{"compound": "CuPt-ordered Ga2AsP", "space_group": "R3m, no. 160", "method": "r2SCAN+rVV10", "unit cell volume (hexagonal axes) [Å³]": 255.1, "number of formula units Z": 3}
{"compound": "Ba3P2Se8", "space_group": "R-3m", "method": "PBEsol", "unit cell volume (hexagonal axes) [Å³]": 1095, "number of atoms in the cell": 39, "volume per atom [Å³]": 28.07}
{"compound": "Cr3FeNi12", "space_group": "P4/mmm", "method": "r²SCAN", "unit cell volume (Z = 1) [Å³]": 175.4, "volume per atom [Å³]": 10.96}
{"compound": "D019 Fe3Sn", "method": "PET-OMat-S (machine-learned potential)", "cell volume (Z = 2) [Å³]": 111.2, "volume per atom [Å³]": 13.89}
{"compound": "LiHgPb2", "space_group": "Pmmm, no. 47", "method": "r²SCAN", "unit-cell volume (Z = 2) [Å³]": 205.0}
{"compound": "Mg4CuGa", "space_group": "I422, no. 97", "method": "MS-B86bl", "cell volume V (Z = 2) [Å³]": 232.5, "volume per atom [Å³]": 19.38}
{"compound": "TaZnNi", "space_group": "P63/mmc", "method": "HSE06", "volume of the conventional unit cell (Z = 2) [Å³]": 83.74}
{"compound": "zinc-blende indium nitride", "method": "r²SCAN", "unit cell volume [Å³]": 125.4, "number of atoms in the cell": 8}